tetragonal CsAuBr3 perovskite (I4/mmm) was studied in BLYP, where its E_form equals -0.97 eV/atom.
Al2 Cu1 Ni4 (P2_1/m) was studied in r2SCAN meta-GGA, where its E_form equals -0.37 eV/atom.
Within r2SCAN meta-GGA, La1 O6 Ru1 Sr2 (P2_1/c) is found to have an E_form of -2.63 eV/atom.
Within r2SCAN+rVV10, C8H14N18 (P21/c) is found to have an E_form of 0.17 eV/atom.
Ga1 Hf5 S8 (C2/m) was studied in r2SCAN meta-GGA, where its E_form equals -1.53 eV/atom.
Au1 Cu1 Mg6 Zn4 (Imm2) was studied in r2SCAN meta-GGA, where its E_form equals -0.14 eV/atom.
Co1 Hf1 O6 Sn1 (P-1) was studied in r2SCAN+U+rVV10, where its E_form equals -2.19 eV/atom.
Ba2MgSb2 (P-3m1) was studied in HSE06 hybrid DFT (remark: doubtful: it includes the strain energy of another functional's geometry), where its E_form equals -0.78 eV/atom.
wurtzite-derived orthorhombic zinc tin nitride (Pna2_1) was studied in r2SCAN meta-GGA, where its E_form equals -0.08 eV/atom.
Within r2SCAN+rVV10, CrV2Te3 (Cmcm) is found to have an E_form of -0.51 eV/atom.
Fe1 Mn1 Se3 (Cmc2_1) was studied in MS-B86bl (remark: doubtful: it includes the strain energy of another functional's geometry), where its E_form equals -0.24 eV/atom.
Within r2SCAN meta-GGA, Ag1 Cu1 F6 K2 (Fm-3m) is found to have an E_form of -2.24 eV/atom.
Ir1 Mn3 (Pm-3m) was studied in LAK, where its E_form equals -0.19 eV/atom.
Within r2SCAN+rVV10, PbThI6 (P-31c) is found to have an E_form of -1.11 eV/atom.
Within vdW-DF-cx, PbTaSe2 (P-6m2) is found to have an E_form of -0.67 eV/atom.
Within HSE06 hybrid DFT, Al3 La3 Si1 (Imm2) (remark: doubtful: it includes the strain energy of another functional's geometry) is found to have an E_form of -0.61 eV/atom.
Al1 Ca1 Mg1 Tl2 (I-4m2) was studied in rSCAN (remark: doubtful: it includes the strain energy of another functional's geometry), where its E_form equals -0.20 eV/atom.
Within r2SCAN meta-GGA, Mg2 Rh4 Zn3 (C2/m) is found to have an E_form of -0.40 eV/atom.
BaSr2Tl3S3Cl3 (Cm) was studied in r2SCAN+rVV10, where its E_form equals -1.87 eV/atom.
Bi2 O5 Zr1 (Cmc2_1) was studied in r2SCAN+D3(BJ) (remark: doubtful: it includes the strain energy of another functional's geometry), where its E_form equals -2.11 eV/atom.
Cu3 In1 S2 (C2/m) was studied in HSE06 hybrid DFT, where its E_form equals -0.27 eV/atom.
Within DFT (PBEsol), Eu1 Ni2 Sb2 (I4/mmm) is found to have an E_form of -0.60 eV/atom.
Within r2SCAN meta-GGA, B14 Rh6 Sc7 Y3 (P6/mmm) (no spin) is found to have an E_form of -0.84 eV/atom.
Al1 Ca1 Zn3 (I4mm) was studied in r2SCAN meta-GGA, where its E_form equals -0.24 eV/atom.
Nb2 Se3 (P2_1/m) was studied in r2SCAN meta-GGA, where its E_form equals -1.00 eV/atom.
Within r2SCAN meta-GGA, Y2Ir4CuGe3 (P-4m2) is found to have an E_form of -0.75 eV/atom.
Within r2SCAN meta-GGA, Am1 O9 Ra3 Ta2 (P-3m1) is found to have an E_form of -3.17 eV/atom.
Bi2 Ti6 Zn1 (P-62m) was studied in r2SCAN meta-GGA, where its E_form equals -0.19 eV/atom.
Within r2SCAN meta-GGA, Al1 Pt2 Ti1 (C2/m) is found to have an E_form of -1.02 eV/atom.
Within WC, Ga2 Ge2 O8 Sr1 (P-3) (remark: doubtful: it includes the strain energy of another functional's geometry) is found to have an E_form of -1.95 eV/atom.
Within PBE+U, Eu2Ag11Cu (Pmc21) is found to have an E_form of -0.11 eV/atom.
Mg3SnGe5P6 (Cm) was studied in PET-OMat-S (machine-learned potential), where its E_form equals -0.19 eV/atom.